| Formula | Space group | Functional | Remark | Result |
|---|---|---|---|---|
| CuInZrSeS2 | Cmcm | r2SCAN+SOC | The undoped crystal's own electrons and holes change the coefficient by 10 μV/K or more up to 10¹⁸ per cm³ at 600 K and up to 10¹⁹ at 900 K, and the second set's often at heavier doping and lower temperature too. Those values hang on the gap, and on giving electrons and holes the same relaxation time. r2SCAN usually makes a gap too narrow | intrinsic a-axis thermopower at 300 K -439 μV K⁻¹; intrinsic a-axis thermopower at 600 K -288 μV K⁻¹; intrinsic a-axis thermopower at 900 K -212 μV K⁻¹; undoped b-axis Seebeck coefficient at 300 K 396 μV K⁻¹; undoped b-axis Seebeck coefficient at 600 K 303 μV K⁻¹; undoped b-axis Seebeck coefficient at 900 K 248 μV K⁻¹ |
| BaZn2Sb2 | Pnma | HSE06+SOC | - | intrinsic a-axis thermopower at 300 K 146 μV K⁻¹; intrinsic a-axis thermopower at 600 K 121 μV K⁻¹; intrinsic a-axis thermopower at 900 K 114 μV K⁻¹; undoped b-axis Seebeck coefficient at 300 K -169 μV K⁻¹; undoped b-axis Seebeck coefficient at 600 K -164 μV K⁻¹; undoped b-axis Seebeck coefficient at 900 K -162 μV K⁻¹ |
| YMgTl | P-62m | r2SCAN+SOC | The undoped crystal's own electrons and holes change the coefficient by 10 μV/K or more up to 10²⁰ per cm³ at 300 K, up to 10²⁰ at 600 K and up to 10²¹ at 900 K, and the second set's often at heavier doping and lower temperature too. Those values, of which some even have their sign reversed, hang on the overlap, and on giving electrons and holes the same relaxation time. r2SCAN can close a real gap. HSE06 gives these bands no gap | intrinsic a-axis thermopower at 300 K -17 μV K⁻¹; intrinsic a-axis thermopower at 600 K -34 μV K⁻¹; intrinsic a-axis thermopower at 900 K -36 μV K⁻¹; undoped thermopower at 300 K with ∇T along c -35 μV K⁻¹; undoped thermopower at 600 K with ∇T along c -35 μV K⁻¹; undoped thermopower at 900 K with ∇T along c -19 μV K⁻¹ |
| monoclinic Cu<sub>2</sub>CdSnTe<sub>3</sub>Se | Cm, #8 | r2SCAN+SOC | The undoped crystal's own electrons and holes change the coefficient by 10 μV/K or more up to 10¹⁹ per cm³ at 300 K, up to 10²⁰ at 600 K and up to 10²⁰ at 900 K, and the second set's often at heavier doping and lower temperature too. Those values, of which some even have their sign reversed, hang on the gap, and on giving electrons and holes the same relaxation time. r2SCAN usually makes a gap too narrow. HSE06 gives these bands a gap of 0.51 eV | intrinsic Seebeck coefficient along the direction of highest electrical conductivity at 300 K -40 μV K⁻¹; intrinsic Seebeck coefficient along the direction of highest electrical conductivity at 600 K -48 μV K⁻¹; intrinsic Seebeck coefficient along the direction of highest electrical conductivity at 900 K -42 μV K⁻¹; Seebeck coefficient α without doping (second most conductive axis, T = 300 K) -39 μV K⁻¹; Seebeck coefficient α without doping (second most conductive axis, T = 600 K) -35 μV K⁻¹; Seebeck coefficient α without doping (second most conductive axis, T = 900 K) -22 μV K⁻¹ |
| orthorhombic TaCoSi | Pnma, #62 | r2SCAN+SOC | The undoped crystal's own electrons and holes change the coefficient by 10 μV/K or more up to 10²¹ per cm³ at 300 K, up to 10²¹ at 600 K and up to 10²¹ at 900 K, and the second set's often at heavier doping and lower temperature too. Those values, of which some even have their sign reversed, hang on the overlap, and on giving electrons and holes the same relaxation time. HSE06 gives these bands no gap | undoped thermopower at 300 K with ∇T along c 2 μV K⁻¹; undoped thermopower at 600 K with ∇T along c -4 μV K⁻¹; undoped thermopower at 900 K with ∇T along c -5 μV K⁻¹ |
| monoclinic In<sub>2</sub>Te<sub>3</sub> | Cc, #9 | HSE06+SOC | - | thermoelectric power of the undoped crystal at 600 K -501 μV K⁻¹; thermoelectric power of the undoped crystal at 900 K -334 μV K⁻¹ |
| InVO<sub>4</sub>-V | - | r2SCAN+SOC | - | thermoelectric power of the undoped crystal at 900 K 95 μV K⁻¹ |
| pyrite-type PdSb<sub>2</sub> | - | HSE06+SOC | - | thermoelectric power of the undoped crystal at 300 K 21 μV K⁻¹; thermoelectric power of the undoped crystal at 600 K 30 μV K⁻¹; thermoelectric power of the undoped crystal at 900 K 30 μV K⁻¹ |
| ThSiS | I4/mmm | r2SCAN+SOC | The undoped crystal's own electrons and holes change the coefficient by 10 μV/K or more up to 10²¹ per cm³ at 300 K, up to 10²¹ at 600 K and up to 10²¹ at 900 K, and the second set's often at heavier doping and lower temperature too. Those values hang on the overlap, and on giving electrons and holes the same relaxation time. r2SCAN can close a real gap. HSE06 gives these bands no gap | thermoelectric power of the undoped crystal at 300 K 51 μV K⁻¹; thermoelectric power of the undoped crystal at 600 K 61 μV K⁻¹; thermoelectric power of the undoped crystal at 900 K 46 μV K⁻¹ |
| cubic Cs<sub>3</sub>Bi | Fm-3m, #225 | HSE06+SOC | - | thermoelectric power of the undoped crystal at 300 K -549 μV K⁻¹; thermoelectric power of the undoped crystal at 600 K -284 μV K⁻¹; thermoelectric power of the undoped crystal at 900 K -210 μV K⁻¹ |
| orthorhombic SrCaZnSb<sub>2</sub> | Cmc2<sub>1</sub>, #36 | HSE06+SOC | - | intrinsic a-axis thermopower at 300 K -549 μV K⁻¹; intrinsic a-axis thermopower at 600 K -321 μV K⁻¹; intrinsic a-axis thermopower at 900 K -241 μV K⁻¹; undoped b-axis Seebeck coefficient at 300 K 224 μV K⁻¹; undoped b-axis Seebeck coefficient at 600 K 150 μV K⁻¹; undoped b-axis Seebeck coefficient at 900 K 134 μV K⁻¹ |
| CdIn4Sb4Se | R3m | r2SCAN+SOC | The undoped crystal's own electrons and holes change the coefficient by 10 μV/K or more up to 10¹⁸ per cm³ at 300 K, up to 10¹⁹ at 600 K and up to 10²⁰ at 900 K, and the second set's often at heavier doping and lower temperature too. Those values, of which some even have their sign reversed, hang on the gap, and on giving electrons and holes the same relaxation time. r2SCAN can close a real gap. HSE06 gives these bands a gap of 0.09 eV | intrinsic a-axis thermopower at 300 K -11 μV K⁻¹; intrinsic a-axis thermopower at 600 K -22 μV K⁻¹; intrinsic a-axis thermopower at 900 K -36 μV K⁻¹ |
| tetragonal ordered Mg<sub>0.6</sub>Hg<sub>0.4</sub>Se | I-4m2, #119 | r2SCAN+SOC | The undoped crystal's own electrons and holes change the coefficient by 10 μV/K or more up to 10¹⁸ per cm³ at 900 K, and the second set's often at heavier doping and lower temperature too. Those values hang on the gap, and on giving electrons and holes the same relaxation time. r2SCAN usually makes a gap too narrow. HSE06 gives these bands a gap of 1.35 eV | thermoelectric power of the undoped crystal at 600 K -562 μV K⁻¹; thermoelectric power of the undoped crystal at 900 K -356 μV K⁻¹ |
| orthorhombic AgCuS | Pnma, #62 | r2SCAN+SOC | The undoped crystal's own electrons and holes change the coefficient by 10 μV/K or more up to 10¹⁸ per cm³ at 600 K and up to 10¹⁹ at 900 K, and the second set's often at heavier doping and lower temperature too. Those values, of which some even have their sign reversed, hang on the gap, and on giving electrons and holes the same relaxation time. r2SCAN usually makes a gap too narrow | thermoelectric power of the undoped crystal at 600 K -34 μV K⁻¹; thermoelectric power of the undoped crystal at 900 K -74 μV K⁻¹ |
| orthorhombic MgAuO<sub>2</sub> | Cmmm, #65 | HSE06+SOC | - | intrinsic a-axis thermopower at 300 K 619 μV K⁻¹; intrinsic a-axis thermopower at 600 K 332 μV K⁻¹; intrinsic a-axis thermopower at 900 K 245 μV K⁻¹; undoped b-axis Seebeck coefficient at 300 K -250 μV K⁻¹; undoped b-axis Seebeck coefficient at 600 K -104 μV K⁻¹; undoped b-axis Seebeck coefficient at 900 K -57 μV K⁻¹ |
| rhombohedral CdInAsS | R3m, #160 | HSE06+SOC | - | intrinsic a-axis thermopower at 600 K -320 μV K⁻¹; intrinsic a-axis thermopower at 900 K -229 μV K⁻¹; undoped thermopower at 600 K with ∇T along c -719 μV K⁻¹; undoped thermopower at 900 K with ∇T along c -510 μV K⁻¹ |
| monoclinic NbAs<sub>2</sub> | C2/m, #12 | r2SCAN+SOC | The undoped crystal's own electrons and holes change the coefficient by 10 μV/K or more up to 10²⁰ per cm³ at 300 K, up to 10²¹ at 600 K and up to 10²¹ at 900 K, and the second set's often at heavier doping and lower temperature too. Those values, of which some even have their sign reversed, hang on the overlap, and on giving electrons and holes the same relaxation time. r2SCAN can close a real gap. HSE06 gives these bands no gap | thermoelectric power of the undoped crystal at 300 K 2 μV K⁻¹; thermoelectric power of the undoped crystal at 600 K -11 μV K⁻¹; thermoelectric power of the undoped crystal at 900 K -20 μV K⁻¹ |
| anti-Ruddlesden-Popper Ba<sub>4</sub>Bi<sub>2</sub>O | - | r2SCAN+SOC | The undoped crystal's own electrons and holes change the coefficient by 10 μV/K or more up to 10¹⁸ per cm³ at 600 K and up to 10¹⁹ at 900 K, and the second set's often at heavier doping and lower temperature too. Those values hang on the gap, and on giving electrons and holes the same relaxation time. r2SCAN usually makes a gap too narrow. HSE06 gives these bands a gap of 0.48 eV | thermoelectric power of the undoped crystal at 300 K 54 μV K⁻¹; thermoelectric power of the undoped crystal at 600 K 23 μV K⁻¹ |
| NaBaPdH3 | P63/mmc | r2SCAN+SOC | - | intrinsic a-axis thermopower at 900 K 310 μV K⁻¹; undoped thermopower at 900 K with ∇T along c -873 μV K⁻¹ |
| rhombohedral HgCd<sub>2</sub>O<sub>3</sub> | R-3m, #166 | r2SCAN+SOC | The undoped crystal's own electrons and holes change the coefficient by 10 μV/K or more up to 10¹⁹ per cm³ at 600 K and up to 10²⁰ at 900 K, and the second set's often at heavier doping and lower temperature too. Those values, of which some even have their sign reversed, hang on the gap, and on giving electrons and holes the same relaxation time. r2SCAN usually makes a gap too narrow. HSE06 gives these bands a gap of 1.35 eV | thermoelectric power of the undoped crystal at 300 K -445 μV K⁻¹; thermoelectric power of the undoped crystal at 600 K -198 μV K⁻¹; thermoelectric power of the undoped crystal at 900 K -128 μV K⁻¹ |
| orthorhombic Ba<sub>2</sub>ZnBi<sub>2</sub> | Ibam, #72 | r2SCAN+SOC | The undoped crystal's own electrons and holes change the coefficient by 10 μV/K or more up to 10²⁰ per cm³ at 300 K, up to 10²⁰ at 600 K and up to 10²⁰ at 900 K, and the second set's often at heavier doping and lower temperature too. Those values hang on the overlap, and on giving electrons and holes the same relaxation time. r2SCAN can close a real gap. HSE06 gives these bands no gap | thermoelectric power of the undoped crystal at 300 K 12 μV K⁻¹; thermoelectric power of the undoped crystal at 600 K 20 μV K⁻¹; thermoelectric power of the undoped crystal at 900 K 18 μV K⁻¹ |
| orthorhombic CaZn<sub>3</sub>O<sub>4</sub> | Amm2, #38 | r2SCAN+SOC | - | thermoelectric power of the undoped crystal at 900 K -769 μV K⁻¹ |
| epsilon-Ag<sub>2</sub>V<sub>4</sub>O<sub>11</sub> | C2/m, #12 | HSE06+SOC | - | intrinsic Seebeck coefficient along the direction of highest electrical conductivity at 900 K -687 μV K⁻¹; Seebeck coefficient α without doping (second most conductive axis, T = 900 K) 970 μV K⁻¹; Seebeck coefficient S of the undoped material at 900 K along the principal axis of lowest conductivity -762 μV K⁻¹ |
| orthorhombic CuAsS<sub>2</sub> | Pnma, #62 | r2SCAN+SOC | The undoped crystal's own electrons and holes change the coefficient by 10 μV/K or more up to 10¹⁹ per cm³ at 600 K and up to 10²⁰ at 900 K, and the second set's often at heavier doping and lower temperature too. Those values, of which some even have their sign reversed, hang on the gap, and on giving electrons and holes the same relaxation time. r2SCAN usually makes a gap too narrow | thermoelectric power of the undoped crystal at 300 K -354 μV K⁻¹; thermoelectric power of the undoped crystal at 600 K -265 μV K⁻¹; thermoelectric power of the undoped crystal at 900 K -214 μV K⁻¹ |